First-principles data

r²SCAN+rVV10 predicts that a NiAl(110) [Pm3̄m]/BaZnO₂(011̄2) [P3₁21] stack has a shortest interatomic distance across the interface of 1.81 Å and an interface dipole Δ of 2.09 eV.
r²SCAN+rVV10 predicts that an Ir(111) [Fm3̄m]/AlF₃(0001) [R3̄c] stack has a shortest interatomic distance across the interface of 2.14 Å and an interface dipole Δ of -2.09 eV.
r²SCAN+rVV10 predicts that a WSi₂(110) [I4/mmm]/SrMg₂As₂(0001) [P3̄m1] stack has a shortest interatomic distance across the interface of 2.55 Å and an interface dipole Δ of 1.57 eV.
r²SCAN+rVV10 predicts that an Ag(111) [Fm3̄m]/BaAl₂O₄(0001) [P6₃22] stack has a shortest interatomic distance across the interface of 2.60 Å and an interface dipole Δ of 0.509 eV.
r²SCAN+rVV10 gives an Ag₂F(101̄0) [P3̄m1]/GaP(110) [F4̄3m] stack a shortest interatomic distance across the interface of 1.87 Å and an interface dipole Δ of -0.20 eV.
r²SCAN+rVV10 gives a CrB(010) [Cmcm]/Ge₂Sb₂Te₅(0001) [P3̄m1] stack a shortest interatomic distance across the interface of 2.45 Å and an interface dipole Δ of -0.24 eV.
r²SCAN+rVV10 predicts that a Nb(110) [Im3̄m]/BeP₂(111̄) [C2/c] stack has a shortest interatomic distance across the interface of 2.39 Å and an interface dipole Δ of 0.00 eV.
r²SCAN+rVV10 gives a SiO₂(011̄1) [P3₂21]/TiO₂(100) [P4₂/mnm] stack a shortest interatomic distance across the interface of 1.65 Å.
r²SCAN+rVV10 gives a LiZn(100) [Fd3̄m]/NbAs(001) [I4₁md] stack a shortest interatomic distance across the interface of 2.53 Å.
r²SCAN+rVV10 predicts that Fd-3m ZrMo2(100) on P-3m1 CaI2(0001) has a shortest interatomic distance across the interface of 2.88 Å and an interface dipole Δ of 0.69 eV.
r²SCAN+rVV10 predicts that a CaH₂(001) [Pnma]/C(110) [Fd3̄m] stack has a shortest interatomic distance across the interface of 1.10 Å.
r²SCAN+rVV10 gives a Pd(100) [Fm3̄m]/GeAsSe(001) [Pnna] stack a shortest interatomic distance across the interface of 2.33 Å and an interface dipole Δ of 0.263 eV.
r²SCAN+rVV10 gives a ScB₂(101̄1) [P6/mmm]/HfO₂(111) [Fm3̄m] stack a shortest interatomic distance across the interface of 1.46 Å and an interface dipole Δ of 0.240 eV.
r²SCAN+rVV10 predicts that a Sb₂Te(0001) [P3̄m1]/Bi₂O₂Se(103) [I4/mmm] stack has a shortest interatomic distance across the interface of 3.15 Å.
r²SCAN+rVV10 gives a Ti₃AlN(110) [Pm3̄m]/ZnSe(110) [F4̄3m] stack a shortest interatomic distance across the interface of 2.44 Å and an interface dipole Δ of -1.14 eV.
r²SCAN+rVV10 gives a Pt₂Si(101) [I4/mmm]/GeS(100) [Pnma] stack a shortest interatomic distance across the interface of 2.41 Å and an interface dipole Δ of 0.55 eV.
r²SCAN+rVV10 gives a SmRh(111) [Pm3̄m]/Te₂O₅(101̄) [P2₁] stack, coincidence cell 2 a shortest interatomic distance across the interface of 2.22 Å and an interface dipole Δ of -2.66 eV.
r²SCAN+rVV10 gives a Ti(0001) [P6₃/mmc]/CuGaS₂(101) [I4̄2d] stack a shortest interatomic distance across the interface of 2.36 Å and an interface dipole Δ of -0.137 eV.
r²SCAN+rVV10 predicts that a Zr(0001) [P6₃/mmc]/PbS(111) [Fm3̄m] stack has a shortest interatomic distance across the interface of 2.51 Å.
r²SCAN+rVV10 gives P63/mmc Mg(0001) on R-3m NiBr2(0001) a shortest interatomic distance across the interface of 3.42 Å and an interface dipole Δ of -1.03 eV.
r²SCAN+rVV10 predicts that a PtIn₂(111) [Fm3̄m]/CaI₂(0001) [P3̄m1] stack has a shortest interatomic distance across the interface of 3.59 Å and an interface dipole Δ of 0.670 eV.
r²SCAN+rVV10 gives a TiRu(110) [Pm3̄m]/SrBi₂O₄(100) [C2/m] stack a shortest interatomic distance across the interface of 1.87 Å and an interface dipole Δ of 2.62 eV.
r²SCAN+rVV10 predicts that a Mg(0001) [P6₃/mmc]/V₂Se₉(110) [C2/c] stack has a shortest interatomic distance across the interface of 2.52 Å and an interface dipole Δ of -0.96 eV.
r²SCAN+rVV10 gives a Fe₂O₃(0001) [R3̄c]/GaPO₄(0001) [P3₁21] stack a shortest interatomic distance across the interface of 1.82 Å and an interface dipole Δ of -3.91 eV.